Computed values

* SrAuGa2Sn (space group Imm2, #44): r²SCAN ε′(633 nm) -1.7, imaginary permittivity ε″ at 633 nm 18
* SrCaAgZn (space group F-43m, #216): r²SCAN ε′(633 nm) -3.3, imaginary permittivity ε″ at 633 nm 4.3
* Ba2Au6ZnGa (space group R-3m, #166): r²SCAN ε′(633 nm) -5.7, imaginary permittivity ε″ at 633 nm 14
* Ti2MnCoRh2Ga2 (space group P-4m2, #115): r²SCAN ε′(633 nm) 13, imaginary permittivity ε″ at 633 nm 20
* CrCo2ZnN (space group P4/mmm): r²SCAN ε′(633 nm) -1.4, imaginary permittivity ε″ at 633 nm 18
* Zr2Rh6C (space group Fm-3m, #225): r²SCAN ε′(633 nm) 8.9, imaginary permittivity ε″ at 633 nm 24
* SmAg2Ge2 (space group I4/mmm): r²SCAN ε′(633 nm) -0.96, imaginary permittivity ε″ at 633 nm 14
* ZrPd2Au2 (space group C2/m, #12): r²SCAN ε′(633 nm) 11, imaginary permittivity ε″ at 633 nm 22
* Ca2Mn2Si2C (space group I4/mmm, #139): r2SCAN+rVV10 ε′(633 nm) 2.6, imaginary permittivity ε″ at 633 nm 15
* LaAu2GaAl (space group P4/nmm, #129): r²SCAN ε′(633 nm) -1.9, imaginary permittivity ε″ at 633 nm 15
* Fe2Co (space group Cmmm, #65): r²SCAN ε′(633 nm) -0.49, imaginary permittivity ε″ at 633 nm 20
* Pd12GaSn3 (space group P4/mmm): r²SCAN ε′(633 nm) -9.3, imaginary permittivity ε″ at 633 nm 34
* Mg5AuGa2 (space group Pbam, #55): r²SCAN ε′(633 nm) -26, imaginary permittivity ε″ at 633 nm 24
* Ca6ZnGa (space group I4/mmm, #139): r²SCAN ε′(633 nm) -9.7, imaginary permittivity ε″ at 633 nm 5.5
* Ti3TaC2N2 (space group R-3m): r²SCAN ε′(633 nm) -2.1, imaginary permittivity ε″ at 633 nm 5.5
* ordered Hf1.5Zr0.5Rh (space group P4/mmm, #123): r²SCAN ε′(633 nm) -7.0, imaginary permittivity ε″ at 633 nm 19
* Y4Ge2N (space group I4/mmm, #139): r²SCAN ε′(633 nm) 7.8, imaginary permittivity ε″ at 633 nm 14
* ZrNiCuAl (space group F-43m, #216): r²SCAN ε′(633 nm) 2.5, imaginary permittivity ε″ at 633 nm 14
* Rh4Cu3 (space group I4/mmm, #139): r²SCAN ε′(633 nm) -19, imaginary permittivity ε″ at 633 nm 29
* Y2CoB10 (space group Pbam, #55): r²SCAN ε′(633 nm) 9.2, imaginary permittivity ε″ at 633 nm 11
* IrCu2Al4 (space group Cmmm, #65): r²SCAN ε′(633 nm) 7.5, imaginary permittivity ε″ at 633 nm 15
* NiAu2Zn4 (space group I4/mmm, #139): r²SCAN ε′(633 nm) -11, imaginary permittivity ε″ at 633 nm 9.0
* MgPd2Ga2 (space group P4/mbm, #127): r²SCAN ε′(633 nm) -7.0, imaginary permittivity ε″ at 633 nm 18
* Ca2Pt4CuP3 (space group P-4m2, #115): r²SCAN ε′(633 nm) 1.0, imaginary permittivity ε″ at 633 nm 14
* Ag7Au2Al2 (space group C2/m, #12): r²SCAN ε′(633 nm) -11, imaginary permittivity ε″ at 633 nm 14
* Ca2MgRh4Sb3 (space group P-4m2): r²SCAN ε′(633 nm) -2.9, imaginary permittivity ε″ at 633 nm 16
* Y5IrPd2 (space group Pbam, #55): r²SCAN ε′(633 nm) -4.6, imaginary permittivity ε″ at 633 nm 15
* LaYSc2 (space group Fm-3m, #225): r²SCAN ε′(633 nm) -1.6, imaginary permittivity ε″ at 633 nm 12
* MgCo4Ge6 (space group I-42m, #121): r²SCAN ε′(633 nm) 14, imaginary permittivity ε″ at 633 nm 16
* NpTe (space group Fm-3m): r2SCAN+rVV10 ε′(633 nm) -0.45, imaginary permittivity ε″ at 633 nm 8.3
* HfZr2N (space group Immm, #71): r²SCAN ε′(633 nm) -0.59, imaginary permittivity ε″ at 633 nm 21
* Y5ZrRu6 (space group Immm, #71): r²SCAN ε′(633 nm) -0.20, imaginary permittivity ε″ at 633 nm 15